MgInAlTe4 [I-4, #82] by HISS+SOC -> electron effective mass m* 0.36 mₑ
Br3F [Cmc21], at 2 GPa by optPBE-vdW -> electron effective mass m* 0.49 mₑ
KEuP3O9 [P-6c2, #188] by DFT (r2SCAN) -> electron effective mass m* 0.53 mₑ
Tl3TmBi2Se6 [C2/m] by r²SCAN+rVV10 -> electron effective mass m* 0.27 mₑ
Li3PtSc3O8 [R-3m, #166] by DFT (r2SCAN) -> electron effective mass m* 0.91 mₑ
V3OF11 [P2_1, #4] by r²SCAN+U+rVV10 -> electron effective mass m* 19.00 mₑ
Tl3Bi(PO4)2 [P-3m1, #164] by DFT (r2SCAN) -> electron effective mass m* 1.10 mₑ
La2WO6 [C2/c, #15] by DFT (r2SCAN) -> electron effective mass m* 4.70 mₑ
Sn3Ge2Si3 [Cm] by hybrid DFT (HSE06) (remark: doubtful) -> electron effective mass m* 0.15 mₑ
FrRb3Au4 [R-3m] by DFT (r2SCAN) -> electron effective mass m* 0.25 mₑ
Ca7ZrN6 [Ibam] by DFT (r2SCAN) -> electron effective mass m* 0.46 mₑ
C9H8F7NSi [P-1, #2] by r²SCAN+rVV10 -> electron effective mass m* 8.10 mₑ
YLuTa2N4O2 [Fmm2, #42], lattice fixed to that of LaLuTa2N4O2 by DFT (PBEsol) -> electron effective mass m* 0.45 mₑ
N [Immm, #71] by rev-vdW-DF2 -> electron effective mass m* 1.94 mₑ
K3CmF8 [I4/mmm, #139] by DFT (r2SCAN) -> electron effective mass m* 18.00 mₑ
Mg3Te2Se [Cc, #9] by r²SCAN+rVV10 -> electron effective mass m* 0.21 mₑ
olivine FePO4 [Pnma, #62] by r²SCAN+U -> electron effective mass m* 18.00 mₑ
BaV(SO4)2 [R-3, #148] by r²SCAN+U -> electron effective mass m* 11.00 mₑ
Cd2Mg4S5Se [P3m1], +4.5% shear strain between [11-20] and [0001] by MS0 -> electron effective mass m* 0.28 mₑ
MgCdSSe [P6_3mc, #186] by AM05 -> electron effective mass m* 0.15 mₑ
LiCdPS4 [I-4] by DFT (r2SCAN) -> electron effective mass m* 1.40 mₑ
Cs3RbV2O7 [C2/m] by DFT (r2SCAN) -> electron effective mass m* 9.50 mₑ
Hf2SnS4Se2 [Cm, #8], two-dimensional crystal, thickness 1 layer by r²SCAN+D3(BJ) -> electron effective mass m* 0.49 mₑ
TiVO3 [R-3, #148] by r²SCAN+U -> electron effective mass m* 7.20 mₑ
Mg2HgZnTe4 [P3m1, #156] by WC -> electron effective mass m* 0.07 mₑ
CdMg7S6Se2 [P3m1, #156] by hybrid DFT (HSE06) -> electron effective mass m* 0.27 mₑ
Ba4H4IBr3 [I4mm, #107] by DFT (r2SCAN) -> electron effective mass m* 0.52 mₑ
Sr2TaNbN2O4 [P4cc, #103] by DFT (PBEsol) -> electron effective mass m* 0.52 mₑ
C12H16CdN2S8 [C2/m], -1.6% biaxial strain in the (010) plane by r²SCAN+D3(BJ) (remark: doubtful) -> electron effective mass m* 1.56 mₑ
KCo2CrCl8 [R-3] by r²SCAN+U+rVV10 -> electron effective mass m* 26.00 mₑ
TlInCl6 [C2], -1.2% biaxial strain in the (001) plane by r²SCAN+D3(BJ) -> electron effective mass m* 0.84 mₑ
SrTiO3 [P2_1/m, #11] by DFT (r2SCAN) -> electron effective mass m* 7.30 mₑ; vs measured: SrTiO3 (phase not stated): electron mass 4.9 m_e (5.3e+20 carriers per cm³, 4.2 K, density-of-states, all ellipsoids, n-type hydrogen-reduced, magnetic susceptibility)